crystal & symmetry & method & result \\
\hline
SrMg₂Bi₂ & P3̄m1 & PET-OMAD-S (machine-learned potential) & unit-cell volume 156.6 Å³; number of formula units Z 1; volume per atom 31.32 Å³ \\
PbFeSbBr₇ & P1̄ & r2SCAN+rVV10 & cell volume 630.6 Å³; number of atoms in the cell 20 \\
Li3TaO4 & I4/mmm & DFT (PBEsol) & unit cell volume 141.6 Å³; number of atoms in the cell 16; volume per atom 8.852 Å³ \\
WReSe₄ & P6̄m2 & PBE+D3(BJ) & cell volume V 117.9 Å³; number of atoms in the cell 6 \\
magnesium silicon diphosphide & P3m1 & DFT (PBE) & cell volume (Z = 1) 86.83 Å³ \\
CoPt₂Ni₃Si₆ & P4mm & DFT (PBEsol) & unit cell volume (Z = 1) 148.8 Å³ \\
MgAu₂GeO₄ & I4̄ & r2SCAN meta-GGA & cell volume V (Z = 2) 223.1 Å³; volume per atom 13.95 Å³ \\
NiGaGe & F-43m & r2SCAN meta-GGA & conventional cell volume 177.8 Å³; number of atoms in the cell 12 \\
La₂ZnO₄ & I4/mmm & HSE06 hybrid DFT & unit cell volume (Z = 2) 204.3 Å³; volume per atom 14.59 Å³ \\
AuHf₃₀SbC₁₅Br₂₉ & Cm & r2SCAN meta-GGA & unit cell volume (152 atoms) 3458 Å³ \\
Rb2KAgF5 & C2/m & r2SCAN meta-GGA & unit-cell volume (Z = 2) 347.8 Å³ \\
GePdNi₂Si₂ & P4mm & MACE-MPA-0 (machine-learned potential) & unit cell volume (Z = 1) 81.33 Å³ \\
BiGe2GaSe5 & P3m1 & rVV10 & unit-cell volume (9 atoms) 226.2 Å³; volume per atom 25.13 Å³ \\
ThPdSn & F4̄3m & SevenNet-l3i5 (machine-learned potential) & unit cell volume (Z = 4) 315.1 Å³ \\
Nb₆Sn₂As & P6̄2m & HSEsol & unit-cell volume 162.2 Å³; number of atoms in the cell 9 \\
NiBiP & Pca21 & DFT (PBEsol) & cell volume 213.5 Å³; number of formula units Z 4 \\